Simulation summary

| Crystal | Space group | lab value | Functional | Result |
|---|---|---|---|---|
| Ni2Rh2Ir | R-3m | - | r²SCAN + spin-orbit coupling | magnetocrystalline anisotropy K 0.39 MJ/m³; magnetic anisotropy energy (MAE) 0.078 meV per magnetic atom |
| ZrMnCuSi2 | I-4m2 | - | r²SCAN + spin-orbit coupling | magnetocrystalline anisotropy K -0.60 MJ/m³; magnetic anisotropy energy (MAE) -0.28 meV per magnetic atom |
| CoIr | Pmma | - | r²SCAN + spin-orbit coupling | magnetocrystalline anisotropy K 6.34 MJ/m³; magnetic anisotropy energy (MAE) 1.0 meV per magnetic atom |
| Hf2FeCoRh2Al2 | P-4m2 | - | r²SCAN + spin-orbit coupling | magnetocrystalline anisotropy K 0.54 MJ/m³; magnetic anisotropy energy (MAE) 0.39 meV per magnetic atom |
| ScTa4Mn5 | P4/mmm | - | r²SCAN + spin-orbit coupling | magnetocrystalline anisotropy K -4.04 MJ/m³; magnetic anisotropy energy (MAE) -1.9 meV per magnetic atom; spin magnetization 0.37 T |
| WRhPt4 | Pmmm | - | r²SCAN + spin-orbit coupling | magnetocrystalline anisotropy K 1.28 MJ/m³; magnetic anisotropy energy (MAE) 0.72 meV per magnetic atom; spin magnetization 0.18 T |
| BaMnRhAs2 | I-4m2 | - | r²SCAN + spin-orbit coupling | magnetocrystalline anisotropy K 0.39 MJ/m³; magnetic anisotropy energy (MAE) 0.27 meV per magnetic atom |
| Mn3Pd3Pt2 | Cmmm | - | r²SCAN + spin-orbit coupling | magnetocrystalline anisotropy K 1.90 MJ/m³; magnetic anisotropy energy (MAE) 0.47 meV per magnetic atom; anisotropy field Ba 11 T; κ (magnetic hardness) 3.70; theoretical maximum energy product 35 kJ/m³; spin magnetization 0.42 T |
| CrBe12 | I4/mmm | saturation moment per atom = 0.023 μB (Mn12Th type) | r²SCAN + spin-orbit coupling | magnetocrystalline anisotropy K 0.068 MJ/m³; anisotropy field Ba 0.80 T; κ (magnetic hardness) 1.37; theoretical maximum energy product 9 kJ/m³; spin magnetization 0.21 T |
| Ti2FeNiPd2Al2 | P-4m2 | - | r²SCAN + spin-orbit coupling | magnetocrystalline anisotropy K 0.073 MJ/m³; magnetic anisotropy energy (MAE) 0.050 meV per magnetic atom |
| V2Fe2Au | P4/mbm | - | r²SCAN + spin-orbit coupling | magnetocrystalline anisotropy K -2.32 MJ/m³; magnetic anisotropy energy (MAE) -0.25 meV per magnetic atom; spin magnetization 0.15 T |
| MnPd5Au2 | Pbam | - | r²SCAN + spin-orbit coupling | magnetocrystalline anisotropy K 0.45 MJ/m³; magnetic anisotropy energy (MAE) 0.35 meV per magnetic atom |
| Cs2Mn3ScF12 | R-3m | - | r²SCAN + spin-orbit coupling | magnetocrystalline anisotropy K 0.23 MJ/m³; magnetic anisotropy energy (MAE) 0.15 meV per magnetic atom; κ (magnetic hardness) 1.02; theoretical maximum energy product 56 kJ/m³; spin magnetization 0.53 T |
| Fe2Pt8In | C2/m | - | r²SCAN + spin-orbit coupling | magnetocrystalline anisotropy K 4.37 MJ/m³; magnetic anisotropy energy (MAE) 2.3 meV per magnetic atom; anisotropy field Ba 18 T; κ (magnetic hardness) 3.89; theoretical maximum energy product 72 kJ/m³; spin magnetization 0.60 T |
| Ge2VSe4 | R-3m | - | r²SCAN + spin-orbit coupling | magnetocrystalline anisotropy K 0.083 MJ/m³; magnetic anisotropy energy (MAE) 0.080 meV per magnetic atom |
| V4ZnAl | P4/mmm | - | r²SCAN + spin-orbit coupling | magnetocrystalline anisotropy K -0.18 MJ/m³; magnetic anisotropy energy (MAE) -0.047 meV per magnetic atom |